Calculated properties

[DFT (r2SCAN)] dinickel germanide (P63/mmc, No. 194) (remark: has imaginary modes; without LO-TO splitting): highest-frequency Γ mode without LO–TO splitting = 297 cm-1
[PBEsol + SOC] Ti-Ir-Pt-Zn compound TiIrPtZn (I-4m2, No. 119): a-axis resistivity at 300 K = 32 μΩ-cm, c-axis resistivity at 300 K = 4.3 μΩ-cm